Calculated properties

According to r²SCAN+rVV10, trigonal CrTiSi₃C₅ (space group P3m1) has a net magnetization of 0.20 μB per atom.
At the DFT-r2SCAN level, tetragonal Ba₅Sr₄Mg (space group P4/mmm) shows a relative change in magnetic moment per unit volumetric strain, (dM/M)/(dV/V) of -0.18 and a bulk modulus −V(∂P/∂V) of 10.7 GPa.
At the r²SCAN-L level, ZrIrRhIn (space group I-4m2) shows a density of states within about 0.2 eV of the Fermi energy of 0.280 states/eV per atom and a mean Fermi velocity ⟨v_F⟩ of 6.871 10⁵ m/s.
At the r²SCAN+rVV10 level, rhombohedral Ac₂RhCl (space group R3̄m) shows a mean imaginary part of the interband dielectric function from 800 to 2500 nm of 20.
At the r²SCAN+U level, Cs2Mn(SO4)F3 (space group P21/c) shows a B/G of 2.35, a speed of sound (longitudinal) of 3.41 km s⁻¹, a transverse sound velocity of 1.78 km s⁻¹, an average acoustic velocity of 1.99 km s⁻¹, a Θ_D of 225 K and a lower limit of lattice thermal conductivity of 0.56 W/(m K).
At the DFT-HSE06 level, orthorhombic KBaMnO₄ (space group Pnma) shows a highest Mn on-site moment magnitude within atom-centered spheres of 1.55 μ_B.
According to r²SCAN-L, orthorhombic CaPdAuAl₂ (space group Fmm2) has a density of states within about 0.4 eV of the Fermi energy of 0.488 states/eV per atom.
At the DFT-r2SCAN level, rhombohedral ZrTiN₂ (space group R3̄m) shows an Im ε_inter at ħω = 0.5 eV of 54, an Im ε_inter at ħω = 0.75 eV of 13, an Im ε_inter at ħω = 1 eV of 6.0, an Im ε_inter at ħω = 1.25 eV of 4.1, an Im ε_inter at ħω = 1.5 eV of 3.3 and an Im ε_inter at ħω = 2 eV of 2.1.
At the DFT-r2SCAN level, hexagonal Nb₄SnSiC₂ (space group P6̄m2) shows a partial DOS of Nb 4d states at E_F per eV and Nb atom of 0.81, a partial DOS of Sn 5s states at E_F per eV and Sn atom of 0.075, a partial DOS of Sn 5p states at E_F per eV and Sn atom of 0.22, a partial DOS of Si 3p states at E_F per eV and Si atom of 0.23 and a partial DOS of C 2p states at E_F per eV and C atom of 0.090.
According to DFT-r2SCAN, Sc6Pd5Ga (space group Cmmm) has a real dielectric function ε_1(633 nm) of -4.3 and an imaginary permittivity ε″ at 633 nm of 6.6.
At the HSE06 + spin-orbit coupling level, p-type conduction in rhombohedral LaAg₃Se₃ (space group R3̄) shows a peak τ-scaled power factor σS²/τ at room temperature of 9.0 ×10¹⁰ W/(m K² s), a peak τ-scaled power factor σS²/τ at 600 K of 25 ×10¹⁰ W/(m K² s) and a peak τ-scaled power factor σS²/τ at 900 K of 36 ×10¹⁰ W/(m K² s).
At the DFT-r2SCAN level, tetragonal Sr₂ZnPtO₆ (space group I4/m) shows a spectral position of the reflectivity minimum of 570 nm and a dip reflectivity R_dip of 10 %.